| Formula | Space group | System | Method | Remark | Result |
|---|---|---|---|---|---|
| CaRu2Ge2 | I4/mmm | - | r2SCAN | - | Im ε<sub>inter</sub> at ħω = 3 eV 12; Im ε<sub>inter</sub> at ħω = 5 eV 8.1 |
| Ba<sub>2</sub>Zr<sub>6</sub>O<sub>13</sub> | C2/m, No. 12 | - | r2SCAN | - | volume per atom 15.2 A^3/atom |
| hexagonal Mo<sub>2</sub>GaC (0001)/hexagonal tungsten disulfide (0001) stack | - | - | r2SCAN+rVV10 | this method failed a lab check: work of separation | work of separation per unit area 2.46 J/m2 |
| Sr2GaTiS5 | Cmc21 | - | r2SCAN | - | electron effective mass 28.00 mₑ |
| neptunium pentachloride | I4/m, No. 87 | - | r2SCAN+rVV10 | - | number of 6d electrons per neptunium atom in filled states 2.4; number of 5f electrons per neptunium atom in filled states 3.8; occupied Np 5f band center relative to the valence band maximum -1.05 eV; number of 3p electrons per chlorine atom in filled states 5.2; occupied Cl 3p band center relative to the valence band maximum -1.88 eV |
| RbK2ZnF6 | P21/c | - | r2SCAN | - | magnetic polarization J 0.068 T; spin polarization at E<sub>F</sub> -100 % |
| trigonal potassium hexahydridosilicate | - | - | r2SCAN | - | orientationally averaged effective hole mass (harmonic average) 0.977 mₑ |
| C3H4N3ORbS3 | P-1 | - | r2SCAN+rVV10 | - | elastic constant C<sub>44</sub> 7.9 GPa; elastic constant C<sub>55</sub> 12.9 GPa; elastic constant C<sub>66</sub> 5.4 GPa; elastic constant C<sub>14</sub> 1.0 GPa; elastic constant C<sub>15</sub> 2.4 GPa; elastic constant C<sub>16</sub> -1.3 GPa |
| RhIn<sub>5</sub> | Pmma, No. 51 | - | r2SCAN | - | Rh–In nearest-neighbor distance 2.66 Å |
| MnNiP | P21/m | - | r2SCAN | - | N_3d(E<sub>F</sub>) of Mn in states/(eV·Mn atom) 0.43; N_3d(E<sub>F</sub>) of Ni in states/(eV·Ni atom) 0.36; N_3p(E<sub>F</sub>) of P in states/(eV·P atom) 0.21 |
| tribarium silicate | I4/mcm, No. 140 | - | derived from diffusion Monte Carlo on cohesion (with LDA's fixed nodes) and from the RPA on formation and cohesion (on r2SCAN's orbitals) | - | RPA underestimation of the cohesive energy 0.20 eV per atom |
| Zr<sub>3</sub>As<sub>4</sub> | I-43d, No. 220 | - | r2SCAN | - | volume per atom 19.5 A^3/atom |
| Ga<sub>2</sub>Ge<sub>2</sub>O<sub>7</sub> | C2/c, No. 15 | - | r2SCAN | - | LTC in the direction of easiest heat flow at 300 K from the phonon Boltzmann equation at the r2SCAN level 8.49 W m-1 K-1 |
| AgAuIn | P4/nmm, No. 129 | - | r2SCAN | - | L* value 87; a* (CIELAB colour) 3; b* 3; CIELAB chroma C* 4 |
| Cs<sub>4</sub>(O<sub>2</sub>)<sub>6</sub>Cl | Im-3, No. 204 | - | r2SCAN | - | magnetic polarization J 0.091 T |
| MoNi | P4/nmm, No. 129 | lattice fixed to that of TaNi | PET-OMat-S (machine-learned potential) | - | wavenumber of the lowest-lying optical phonon at the Brillouin zone centre (negative if imaginary) -89.55 cm^-1 |